vacancy-ordered double perovskite dipotassium hexabromoplatinate, (331)-oriented surface, outermost layer 2 Br (out of KBr₃), subsurface KBr (out of KBr₃) and Pt, from the bulk band edges; hybrid DFT (HSE06); conduction band minimum below the vacuum level: 5.3 eV
Ca₄PdO₆ in R-3c, (01-12)-oriented surface, outermost layer half a plane of Ca, subsurface O, from the bulk band edges; DFT (r2SCAN); conduction band minimum below the vacuum level: 0.6 eV
Mg₂HgZn₂Se₅ in R3m, (11-20)-oriented surface, 4.1 Å slab; HSE03; conduction band minimum below the vacuum level: 3.4 eV
LaYO₃ (lanthanum yttriate) in Ibca, (011)-oriented surface, outermost layer LaO, subsurface O, from the bulk band edges; hybrid DFT (HSE06); conduction band minimum below the vacuum level: 0.0 eV
wurtzite lithium bromide, (10-10)-oriented surface, 7.2 Å slab; hybrid DFT (HSE06); conduction band minimum below the vacuum level: 1.8 eV
BiIn₃S₆ in P2₁/m, (010)-oriented surface, 7.7 Å slab; DFT (r2SCAN); conduction band minimum below the vacuum level: 4.7 eV
Ca2LaTaO6 in C2/m, (010) surface, 5.9 Å film; hybrid DFT (HSE06); conduction band minimum below the vacuum level: 2.1 eV
MgCdZnTe₃ in Cm, (010)-oriented surface, 6.7 Å slab; hybrid DFT (HSE06); conduction band minimum below the vacuum level: 3.2 eV
LiAuS in Fddd, (010) surface, ending in S over half a plane of Li and 2 Au, from the bulk band edges; hybrid DFT (HSE06); conduction band minimum below the vacuum level: 3.8 eV
β-silver aluminium oxide, (100)-oriented surface, outermost layer O, subsurface AgAl, from the bulk band edges; DFT (r2SCAN); conduction band minimum below the vacuum level: 4.8 eV
SnGe₃Te₄ in Pmn2₁, (010)-oriented surface, outermost layer 2 Ge, subsurface SnTe₄, from the bulk band edges; hybrid DFT (HSE06); conduction band minimum below the vacuum level: 3.6 eV
cotunnite (plumbous chloride) in Pnma, (001)-oriented surface, outermost layer Cl, subsurface Pb, from the bulk band edges; hybrid DFT (HSE06); conduction band minimum below the vacuum level: 2.5 eV
BiTe₂Br₄ in P-1, (01-1)-oriented surface, outermost layer 2 Br, subsurface TeBr₂, from the bulk band edges; hybrid DFT (HSE06); conduction band minimum below the vacuum level: 5.7 eV
SrAu2SnS4 in I222, (101) surface, ending in half a plane of Au over S, from the bulk band edges; hybrid DFT (HSE06); conduction band minimum below the vacuum level: 4.5 eV
matlockite-type BaClF in P4/nmm, (100) surface, ending in BaClF over BaClF, from the bulk band edges; hybrid DFT (HSE06); conduction band minimum below the vacuum level: 0.2 eV
Na2PdO3 in C2/m, (131) surface, ending in O over Na2PdO, from the bulk band edges; hybrid DFT (HSE06); conduction band minimum below the vacuum level: 3.0 eV
BaSe (barium monoselenide) in Pm-3m, (110)-oriented surface, outermost layer BaSe, subsurface BaSe, from the bulk band edges; r²SCAN+rVV10; conduction band minimum below the vacuum level: 2.5 eV [expt.: BaSe (cubic, Fm-3m): surface electron affinity 0.95 eV (298 K)]
LaHI₂, neutral hydrogen vacancy (V_{H}) in a sheet, simulation box of 64 atoms; HSEsol; conduction band minimum below the vacuum level: 3.4 eV
Ba₆ZrO₈ in Fm-3m, (100)-oriented surface, outermost layer O, subsurface Ba₄O₂, from the bulk band edges; hybrid DFT (HSE06); conduction band minimum below the vacuum level: 0.0 eV
InSb₃S₆ in P2₁/m, (10-1)-oriented surface, outermost layer S (out of SbS), subsurface In and S, from the bulk band edges; hybrid DFT (HSE06); conduction band minimum below the vacuum level: 4.6 eV
PtP2O6F2 in P-3, (10-13) surface, ending in F over half a plane of O, P (out of PtP2), half a plane of O, F, O, half a plane of O, PtP (out of PtP2), half a plane of O, F, O, O and 2 O, from the bulk band edges; hybrid DFT (HSE06); conduction band minimum below the vacuum level: 4.4 eV
β-osmium tetraphosphide in P-1, (111)-oriented surface, outermost layer P, subsurface P and Os, from the bulk band edges; hybrid DFT (HSE06); conduction band minimum below the vacuum level: 3.6 eV